Simulation summary

1. MgZrAu2Sn2 (I-42d, tetragonal): DFT (PBE) net moment 0.00 μB/formula unit